DFT results

* NbTiSbO6 (P2_1/c): r2SCAN magnetic moment 0.00 μB/atom
* bcc Fe (Im-3m): r2SCAN magnetic moment 2.65 μB/atom [experimental value: saturation moment per atom 2.22 μB (bulk)]
* Ba3AcIr2O9 (P63/mmc): r2SCAN magnetic moment 0.07 μB/atom
* FeMn4Cr5H10 (P4/m): r2SCAN magnetic moment 0.00 μB/atom
* Fe5V (P4/mmm): r2SCAN magnetic moment 1.79 μB/atom
* MoMnTlF6 (P-31c): r²SCAN+U magnetic moment 0.89 μB/atom
* SmTeF (P4/nmm): PBEsol magnetic moment 1.76 μB/atom
* BaBi2CoO10P2 (P2_1/c): r²SCAN+U magnetic moment 0.19 μB/atom
* ZnEu (Pm-3m): r2SCAN magnetic moment 0.00 μB/atom
* GaTaRh2 (Fm-3m): PBEsol magnetic moment 0.00 μB/atom
* PdNi4V (F-43m): r2SCAN magnetic moment 0.14 μB/atom
* FeCoP (P-62m): r2SCAN magnetic moment 0.69 μB/atom
* Ga2Ti2Y (I4/mmm), (1 0 0) face, 4.0 Å thin film: PBEsol+SOC magnetic moment 0.51 μB/atom
* Al2BeSiN4 (Pc): r2SCAN magnetic moment 0.00 μB/atom
* PtYCa2O6 (P2_1/c): r2SCAN magnetic moment 0.10 μB/atom
* TiCr3Mg2S8 (R-3m): r2SCAN magnetic moment 0.71 μB/atom
* CuCo5 (Amm2): r2SCAN magnetic moment 1.49 μB/atom
* 1T-MnLi2O2: r²SCAN+U magnetic moment 0.00 μB/atom
* Ni12Al3As (P4/mmm): r2SCAN magnetic moment 0.00 μB/atom
* Ag2CuCdCl6 (P1): r²SCAN+U magnetic moment 0.00 μB/atom
* Ni6PdMn (P-6m2): optB88-vdW magnetic moment 0.92 μB/atom
* Hf3N4 (Pnma): r2SCAN magnetic moment 0.00 μB/atom
* ZnAuMn4N2 (Amm2): r2SCAN magnetic moment 0.00 μB/atom
* ScNi4Co (F-43m): PBEsol magnetic moment 0.50 μB/atom